Simulation summary

- C8H7N3 [P21/c, monoclinic]: r²SCAN+rVV10 shifted to the HSE06 gap 589 nm refractive index for polarization 38° off the c-axis 1.64, RI at 589 nm (along b) 1.86, refractive index for 589 nm light polarised at an angle of 34° to the a-axis 2.14
- Ca3PbSe4 [Cmmm]: r²SCAN+rVV10 shifted to the HSE06 gap n_a(589 nm) 2.74, RI at 589 nm (along b) 2.71, index of refraction for c-polarized light (589 nm) 2.73
- BiScO3 [Pcca]: r²SCAN shifted to the HSE06 gap n_a(589 nm) 2.27, RI at 589 nm (along b) 2.23, index of refraction for c-polarized light (589 nm) 2.17
- Ti2Ni2GaBi [I-42d, tetragonal]: r²SCAN shifted to the HSE06 gap real part of the refractive index at 589 nm with the electric field perpendicular to c 4.73, index of refraction for c-polarized light (589 nm) 4.03
- In4SeS5 [Pmmn]: r²SCAN+rVV10 shifted to the HSE06 gap n_a(589 nm) 2.81, RI at 589 nm (along b) 2.68, index of refraction for c-polarized light (589 nm) 3.03
- PaICl6 [P-1]: r²SCAN+rVV10 shifted to the HSE06 gap 589 nm refractive index for polarization 40° off the c-axis 1.84, index of refraction at 39° to the b-axis for a wavelength of 589 nm 1.90, refractive index for 589 nm light polarised at an angle of 51° to the a-axis 2.29
- barium zinc germanate (BaZnGeO4) [P63, hexagonal]: r²SCAN shifted to the HSE06 gap real part of the refractive index at 589 nm with the electric field perpendicular to c 1.78, index of refraction for c-polarized light (589 nm) 1.76
- RbFe3P3O8F6 [C2/c, monoclinic]: r²SCAN+U shifted to the HSE06 gap 589 nm refractive index for polarization 23° off the c-axis 1.56, refractive index for 589 nm light polarised at an angle of 36° to the a-axis 1.57, RI at 589 nm (along b) 1.58
- CaNpTiO6 [P-31c, trigonal]: r²SCAN shifted to the HSE06 gap real part of the refractive index at 589 nm with the electric field perpendicular to c 2.24, index of refraction for c-polarized light (589 nm) 1.96
- Pu2O5 [C2/c, monoclinic]: r²SCAN shifted to the HSE06 gap 589 nm refractive index for polarization 14° off the c-axis 2.25, refractive index for 589 nm light polarised at an angle of 39° to the a-axis 2.27, RI at 589 nm (along b) 2.32
- Na3O(NO2) [I4cm]: r²SCAN shifted to the HSE06 gap real part of the refractive index at 589 nm with the electric field perpendicular to c 2.27, index of refraction for c-polarized light (589 nm) 2.15
- Ba2Fe3O8 [P-1, triclinic]: r²SCAN+U shifted to the HSE06 gap 589 nm refractive index for polarization 38° off the c-axis 2.19, index of refraction at 46° to the b-axis for a wavelength of 589 nm 2.56, refractive index for 589 nm light polarised at an angle of 33° to the a-axis 2.90